AgBr3 (R-3m, No. 166), (11-20)-oriented surface, film 6.3 angstroms in thickness / SCAN (remark: doubtful: it includes the strain energy of another functional's geometry) / surface energy 0.14 J/m2